r²SCAN+rVV10 run on Al(100) (Fm-3m)/Cs(110) (Im-3m) interface finished: work of separation = 0.708 J/m², shortest distance across = 3.46 Å, contact potential = 2.22 eV
DFT (r2SCAN) run on monoclinic Ag2YO4 in C2/c finished: field gradient Vzz (Y) = 1.10 ×10²¹ V/m², field gradient's asymmetry (Y) = 0.80
r²SCAN+rVV10 run on Si0.5K0.3P0.2O1.65 glass (remark: a learned potential made the glass; this method failed its lab check; its conductivities tend to be low) finished: Allen-Feldman thermal conductivity (600 K) = 0.622 W/(m K)
DFT (r2SCAN) run on tetragonal Mn2NbTa in P4/mmm finished: shear modulus = 118 GPa, Young's modulus = 304 GPa, Poisson ratio = 0.29, density = 11.2 g/cm³, hydrostatic bulk modulus = 243 GPa, universal anisotropy index = 0.60
r²SCAN + SOC run on monoclinic SrP2O6 in P21/c, p-type transport (remark: The holes are so heavy that they may hop rather than move in bands, which the calculation assumes) finished: highest power factor over relaxation time (300 K) = 4.2 ×10¹⁰ W/(m K² s), highest power factor over relaxation time (600 K) = 4.0 ×10¹⁰ W/(m K² s), highest power factor over relaxation time (900 K) = 3.5 ×10¹⁰ W/(m K² s)
DFT (r2SCAN) run on LaFeNi in Imma (remark: metallic, and in good metals electrons carry most of the heat) finished: bulk over shear modulus = 3.21, longitudinal sound speed = 3.90 km/s, transverse sound speed = 1.83 km/s, mean sound speed = 2.06 km/s, Debye temperature = 236 K, minimum lattice thermal conductivity = 0.63 W/(m K)
r²SCAN + SOC run on monoclinic V2NbSe6 in C2/m finished: spin magnetisation = 0.17 T
hybrid DFT (HSE06) run on Ca2EuP2 in P-3m1 finished: computed least direct gap = 1.50 eV
hybrid DFT (HSE06) run on orthorhombic Li2PHSe4 in Pmn21 finished: computed band gap = 2.29 eV
hybrid DFT (HSE06) run on monoclinic Zr2NpLi2S6 in C2/m finished: computed band gap = 0.00 eV
DFT (r2SCAN) run on monoclinic Ni3Sb5Te in P2/m finished: states at Fermi level with spin-orbit coupling = 0.41 per eV per atom
r²SCAN+rVV10 run on hexagonal Mo3WS8 in P-6m2 finished: shear modulus = 40.4 GPa, Young's modulus = 98.6 GPa, Poisson ratio = 0.22, density = 5.57 g/cm³, hydrostatic bulk modulus = 40.5 GPa, universal anisotropy index = 5.7
r²SCAN+rVV10 run on tetragonal C20H20S4Sn in I-4 finished: electron density of states mass = 4.3 m_e, effective density of conduction states at 300 K = 2.2e+20 per cm³, distance to the next conduction band = 0.03 eV, hole mass = 23 m_e, hole density of states mass = 16 m_e, effective density of valence states at 300 K = 1.6e+21 per cm³
DFT (r2SCAN) run on L12 GaFe3, Cr in dilute solid solution (remark: it replaces Fe) finished: heat of solution at saturation = 0.93 eV, change of volume = 3.6 Å³ per solute atom, solute moment = 2.2 μB
DFT-PBEsol run on cubic IrRuMnNb in F-43m, (1 1 0)-oriented surface, t_film = 8.7 Å finished: surface energy = 2.50 J/m²
r²SCAN+U run on triclinic NpPbAg2Cl8 in P-1 finished: energy above hull = 37 meV/atom, density = 4.47 g/cm³